Computed values

Compound  Space group  System  Functional  Remark  Result
CaRhNiPb2  I-4m2  -  PBEsol  -  computed energy gap 0.00 eV
Ag3TeF  R3  -  SevenNet-0 (machine-learned potential)  -  compression modulus 18 GPa
K2PaPuO6  P4/mmm  -  r²SCAN+U  -  number of electrons in occupied 3p states per K atom 6.0; band center ε_3p − E_VBM of occupied K states -12.06 eV; number of electrons in occupied 6d states per Pa atom 1.6; band center ε_6d − E_VBM of occupied Pa states -3.01 eV; number of electrons in occupied 5f states per Pa atom 1.5; band center ε_5f − E_VBM of occupied Pa states -1.84 eV
hexagonal Y2O2S  P-3m1  substitutional Zr on the Y site (ZrY)  r²SCAN with HSE06 band edges  -  ZPL energy for hole capture by the 0 charge state 3.49 eV; structural relaxation energy after a defect of charge 0 captures a hole 0.87 eV; average phonon energy ⟨ħω⟩ for hole trapping at a defect of charge 0 55 meV; lower bound on the HR factor for hole capture at charge 0 15.6; classical NMP hole-capture barrier (initial charge state 0) 1.99 eV; vertical emission energy for radiative hole capture by the 0 state 2.63 eV
Pd4AuBi  C2/m  -  r²SCAN  -  mean ε2 over 800–2500 nm (interband only, no Drude term) 47
TiPd7  Fm-3m  +1.5% biaxial strain in the (001) plane  PET-OMat-S (machine-learned potential)  -  minimum optical phonon frequency ω_min at the Γ point (imaginary modes negative) 13.68 1/cm
LiDySe2  R-3m  -  r²SCAN  4f levels left out  computed min. direct gap 3.10 eV
Ba12Au5In  Immm  -  r²SCAN  -  number of electrons in occupied 5p states per Ba atom 6.0; occupied Ba 5p band centre relative to EF -14.45 eV; number of electrons in occupied 5d states per Au atom 9.8; occupied Au 5d band centre relative to EF -4.54 eV; number of electrons in occupied 5s states per In atom 1.7; occupied In 5s band centre relative to EF -4.76 eV
MnPd12Sn3  P4/mmm  -  r²SCAN  -  computed energy gap 0.00 eV
ZnPdPt2O6  Cmmm  at 300 K  r²SCAN  -  phononic part of the thermal conductivity 21 W/m·K; isotopically pure lattice thermal conductivity 21 W/m·K; lattice thermal conductivity of a polycrystal with 100 nm grains 11 W/m·K; lattice thermal diffusivity αL 7.6 mm²/s; constant-volume heat capacity 2.72 MJ/(m³ K); anharmonic phonon linewidth as a percentage of phonon frequency (weighted by heat capacity) 1.3
Ge5SeS4  C2/m  -  r²SCAN with spin–orbit coupling  The undoped crystal's own electrons and holes change the coefficient by 10 μV/K or more up to 10¹⁸ per cm³ at 300 K, up to 10¹⁹ at 600 K and up to 10¹⁹ at 900 K, and the second set's often at heavier doping and lower temperature too. Those values hang on the gap, and on giving electrons and holes the same relaxation time. r2SCAN usually makes a gap too narrow. HSE06 gives these bands a gap of 0.14 eV  undoped Seebeck coefficient along the best-conducting direction at 300 K 42 μV/K; undoped Seebeck coefficient along the best-conducting direction at 600 K 40 μV/K; undoped Seebeck coefficient along the best-conducting direction at 900 K 40 μV/K; intrinsic thermopower along the second most conductive direction at 300 K 45 μV/K; intrinsic thermopower along the second most conductive direction at 600 K 42 μV/K; intrinsic thermopower along the second most conductive direction at 900 K 39 μV/K
C16H20O3  P-1  -  r²SCAN+rVV10  -  distance to the convex hull 151 meV per atom; energy of cohesion 4.79 eV/atom; mass density 1.31 g/cc